DFT results

Sc₃MnC₃ (Cmcm), partner: Cu(111), face: (0 0 1) by a learned potential, on a structure that it relaxed and DFT didn't → adhesion work with the copper (111) surface predicted by a machine-learned interatomic potential on its own optimized geometry, without DFT optimization 2.44 J/m², W_ad/W_coh with Cu(111) (MLIP energies and geometry, not DFT-relaxed) 0.683, MLIP interfacial energy with Cu(111) (MLIP-relaxed geometry, no DFT relaxation) 1.02 J/m²